We ran a dielectric-dependent hybrid+SOC on the β-Al0.25In0.25Ga1.5O3/β-(Al0.125Ga0.875)2O3 interface (substrate: β-Al0.5In0.25Ga1.25O3(−201)) (remark: this method failed a lab check: barrier for holes) and found that its E_v(β-Al0.25In0.25Ga1.5O3) - E_v(β-(Al0.125Ga0.875)2O3) is 0.0927 eV. We ran PBEsol+SOC on TiCrSe2 (P-31m) (remark: doubtful) and found that its theoretical band gap is 0.00 eV. When YPtAl (Pnma) is calculated with r2SCAN, the shear modulus μ is 36.7 GPa, the Young modulus is 99.9 GPa, the transverse contraction ratio is 0.36, the density is 8.78 g cm⁻³, the bulk modulus is 121 GPa and the universal elastic anisotropy index is 1.1. We ran r²SCAN+rVV10 on Tl2MnGeSe4 (I-42m) and found that its energy above the ground-state hull is 0.0 meV atom⁻¹, its atomization energy per atom is 3.45 eV/atom, its density is 6.74 g cm⁻³ and its heat of formation with spin-orbit effects included is -0.530 eV/atom. We ran r2SCAN on SmOs2Si2 (I4/mmm) and found that its shear modulus μ is 94.4 GPa, its Young modulus is 238 GPa, its transverse contraction ratio is 0.26, its density is 11.4 g cm⁻³, its bulk modulus is 166 GPa and its universal elastic anisotropy index is 0.16. We ran r²SCAN+rVV10 on C28H18Cl6 (P-1) and found that its energy above the ground-state hull is 193 meV atom⁻¹, its atomization energy per atom is 5.14 eV/atom and its density is 1.59 g cm⁻³. We ran r2SCAN on Ag8Ga2Al3 (C2/m) and found that its electric field gradient (EFG) V_zz at gallium nuclei is -3.28 ×10²¹ V/m², its EFG asymmetry parameter η at the Ga site is 0.15, its magnitude of C_Q(Ga) is 13.5 MHz and its highest nuclear quadrupole resonance frequency of gallium is 6.80 MHz. When ScAu on β-Ga2O3(001) is calculated with r2SCAN, the interfacial energy is -3.18 J m⁻².